Calculated properties

According to a learned potential, harmonic, on a structure that the potential relaxed and DFT didn't, LiCaSb (P4/nmm) has an ω$_{upper}$/ω$_{lower}$ of the lowest phonon gap (MLIP, 1 if none) of 1.13, a zero-point energy from a machine-learned potential of 35.7 meV atom⁻¹ and a vibrational entropy at 298 K by a learned potential of 95.7 J/(mol K).